Computed values

LaCeCu2Bi2Sb2 (P4mm) | r2SCAN+rVV10 | states at the Fermi level per eV per atom of its element (Bi 6p): 0.33 | states at the Fermi level per eV per atom of its element (Sb 5s): 0.005 | states at the Fermi level per eV per atom of its element (Sb 5p): 0.31
RhAuTe<sub>2</sub> (#166) | r2SCAN+rVV10 | states at the Fermi level per eV per atom of its element (Au 5d): 0.025 | states at the Fermi level per eV per atom of its element (Rh 4d): 0.16 | states at the Fermi level per eV per atom of its element (Te 5s): 0.024 | states at the Fermi level per eV per atom of its element (Te 5p): 0.16
niobium metal (#70) | r2SCAN | states at the Fermi level per eV per atom of its element (Nb 4d): 0.94
Ta<sub>2</sub>CTeS (#156) | r2SCAN+rVV10 | states at the Fermi level per eV per atom of its element (Ta 5d): 0.33 | states at the Fermi level per eV per atom of its element (C 2p): 0.026 | states at the Fermi level per eV per atom of its element (Te 5s): 0.006 | states at the Fermi level per eV per atom of its element (Te 5p): 0.20 | states at the Fermi level per eV per atom of its element (S 3p): 0.082
Sc2NiAu (Fm-3m) | r2SCAN | states at the Fermi level per eV per atom of its element (Sc 3d): 0.67 | states at the Fermi level per eV per atom of its element (Ni 3d): 0.55 | states at the Fermi level per eV per atom of its element (Au 5d): 0.11
ZnIr<sub>2</sub>Y<sub>2</sub> (#15) | r2SCAN | states at the Fermi level per eV per atom of its element (Y 4d): 0.41 | states at the Fermi level per eV per atom of its element (Ir 5d): 0.29 | states at the Fermi level per eV per atom of its element (Zn 3d): 0.012
Ag<sub>4</sub>Mg<sub>4</sub>Ba<sub>3</sub> (#71) | r2SCAN | states at the Fermi level per eV per atom of its element (Ba 5d): 0.92 | states at the Fermi level per eV per atom of its element (Ag 4d): 0.024
V<sub>5</sub>IrTe<sub>12</sub> (#8) | r2SCAN+rVV10 | states at the Fermi level per eV per atom of its element (Ir 5d): 0.18 | states at the Fermi level per eV per atom of its element (V 3d): 0.49 | states at the Fermi level per eV per atom of its element (Te 5s): 0.006 | states at the Fermi level per eV per atom of its element (Te 5p): 0.27